Calculations on SrLaAgS2Te (#63) with DFT (PBEsol) yield a formation energy of -1.51 eV per atom.